DFT results

rhombohedral Bi2PbPo4 (#166)
functional: LDA
unit-cell volume (hexagonal axes, 21 atoms): 733.7 Å³

NaMgSb (P4/nmm)
functional: PBE
volume of the unit cell (6 atoms): 170.5 Å³

Ruddlesden–Popper La4Co3O10 (P21/c)
functional: r2SCAN+U
unit cell volume (Z = 2): 421.3 Å³

orthorhombic RuAsP (#31)
functional: r2SCAN
cell volume V (Z = 2): 94.20 Å³

BaMg2Pd (Cmcm)
functional: r2SCAN
cell volume V (Z = 4): 438.7 Å³

cubic Sn4In4AuAg3 (#215)
functional: PBEsol
volume of the unit cell (12 atoms): 289.6 Å³

Cs2MnF5 (Cmc21)
functional: r2SCAN+U+rVV10
unit-cell volume: 671.0 Å³
number of formula units Z: 4

trigonal BSe (#164)
functional: LDA
volume of the unit cell (Z = 2): 64.20 Å³

trigonal Sc2LuLaO6 (#164)
functional: r2SCAN
volume of the conventional unit cell: 141.4 Å³
number of atoms in the cell: 10
volume per atom: 14.14 Å³

cubic Fe4CoZnO8 (#216)
functional: r2SCAN+U
cell volume: 604.2 Å³
number of atoms in the cell: 56

cubic PbCo2Mn (#225)
functional: r2SCAN+rVV10
unit cell volume (16 atoms): 221.0 Å³
volume per atom: 13.81 Å³

monoclinic Ge7Si5 (#8)
functional: MACE-MPA-0 (machine-learned potential)
volume of the unit cell: 530.6 Å³
number of formula units Z: 2

Mg5Co6Al (Immm)
functional: r2SCAN
unit-cell volume (24 atoms): 343.5 Å³

monoclinic Al3InAs4 (#6)
functional: PBE
unit cell volume: 199.1 Å³
number of formula units Z: 1

Cs2C7N10 (P1)
functional: r2SCAN+rVV10
unit cell volume (19 atoms): 288.2 Å³

hexagonal InTi4C2O (#187)
functional: MACE-MPA-0 (machine-learned potential)
unit cell volume: 101.0 Å³
number of atoms in the cell: 8
volume per atom: 12.63 Å³

monoclinic SeOCl2 (#11)
functional: r2SCAN+D3(BJ)
conventional cell volume: 198.2 Å³
number of formula units Z: 2
volume per atom: 24.77 Å³

cubic GaAuHf (#216)
functional: PET-MAD-S 1.6 (machine-learned potential)
cell volume (12 atoms): 240.5 Å³

rhombohedral AlZnScO4 (#160)
functional: PBE
unit-cell volume (hexagonal axes): 233.9 Å³
number of atoms in the cell: 21
volume per atom: 11.14 Å³

AuIrO2 (P63/mmc)
functional: LDA
unit cell volume (Z = 2): 100.8 Å³
volume per atom: 12.60 Å³

V(PO4)Cl (C2/c)
functional: r2SCAN+U
cell volume V: 384.2 Å³
number of formula units Z: 4
volume per atom: 13.72 Å³

tetragonal Zn5S2Te3 (#119)
functional: PBEsol
unit cell volume: 483.3 Å³
number of atoms in the cell: 20

tetragonal PdRh9Mn2 (#123)
functional: r2SCAN
cell volume: 165.7 Å³
number of formula units Z: 1

Ca3Ta2O8 (R-3m)
functional: HSE06
cell volume V (hexagonal axes): 569.4 Å³
number of formula units Z: 3